Simulation summary

We ran r2SCAN+rVV10 on Ga2AlN3 (Cmc21) and found that its net magnetic moment is 0.00 μB per formula unit.

When AuCu3-type LaPd₃ is calculated with r²SCAN, the net magnetic moment is 0.00 μB per formula unit.

When tetragonal SrCaRu₂O₆ (P4/mmm) is calculated with SCAN (remark: another spin order may be lower), the net magnetic moment is 4.10 μB per formula unit.

When orthorhombic MnAu₅ (Cmmm) is calculated with r²SCAN (remark: other calculations of this phase find no net moment), the net magnetic moment is 4.49 μB per formula unit.

We ran r2SCAN+rVV10 on hexagonal La₂Os₂I (P6₃/mmc) and found that its net magnetic moment is 0.21 μB per formula unit.

We ran r²SCAN on tetragonal Ba₂Au₃Ge₅ (P4mm) and found that its net magnetic moment is 0.00 μB per formula unit.

When monoclinic DyIBr (P2₁/m) is calculated with HISS (remark: another spin order may be lower), the net magnetic moment is 4.00 μB per formula unit.

We ran r2SCAN+rVV10 on trigonal Cd₃Mn₃Se₄Te₂ (P3m1) (remark: not the ground state) and found that its net magnetic moment is 15.0 μB per formula unit.

We ran r²SCAN on cubic ScAg₃Hg₄ (Im3̄m) and found that its net magnetic moment is 0.00 μB per formula unit.

When β-AgAlO₂ is calculated with r²SCAN, the net magnetic moment is 0.00 μB per formula unit.

When rhombohedral Li₂Be₃GeN₄ (R3m) is calculated with r²SCAN, the net magnetic moment is 0.00 μB per formula unit.

We ran r²SCAN on triclinic Ag₈V₇MoF₄₈ (P1̄) and found that its net magnetic moment is 1.00 μB per formula unit.

When monoclinic Cs₃LaCu₂Te₄ (C2/m) is calculated with r2SCAN+rVV10, the net magnetic moment is 0.00 μB per formula unit.

We ran r2SCAN+rVV10 on triclinic RuP₃ (P1̄) and found that its net magnetic moment is 0.00 μB per formula unit.

When Cu3PSe3S (Cm) is calculated with HSE06, the net magnetic moment is 0.00 μB per formula unit.

When triclinic Ag₂PbNpCl₈ (P1̄) is calculated with r2SCAN+rVV10, the net magnetic moment is 3.0 μB per formula unit.

We ran r²SCAN on trigonal Ti₇SnB₁₂Sb (P3m1) and found that its net magnetic moment is 0.30 μB per formula unit.

When trigonal CuMn₂O₆ (P3̄1m) is calculated with r2SCAN+U, the net magnetic moment is 3.00 μB per formula unit.

When rhombohedral In₃Te₂Se₂ (R3̄m) is calculated with r2SCAN+rVV10, the net magnetic moment is 0.00 μB per formula unit.

When MnTiO₃-II is calculated with HSE06, the net magnetic moment is 0.00 μB per formula unit.

When Bi2Mo3O12 (Pba2) is calculated with r²SCAN, the net magnetic moment is 0.00 μB per formula unit.

We ran r²SCAN on monoclinic Ga₁₅RuN₁₆ (Cm) and found that its net magnetic moment is 1.00 μB per formula unit.

When rhombohedral Sn₅V₆O₂₄ (R3) is calculated with r²SCAN, the net magnetic moment is 0.00 μB per formula unit.

We ran r2SCAN+rVV10 on monoclinic NbAs₃O₈ (Pc) and found that its net magnetic moment is 0.00 μB per formula unit.